We ran SevenNet-0+D3(BJ) (machine-learned potential) on rhombohedral GeSi5N8 in R-3m, rhombohedral and found that its unit cell volume (hexagonal axes) is 360.4 Å³, its number of formula units Z is 3 and its volume per atom is 8.581 Å³.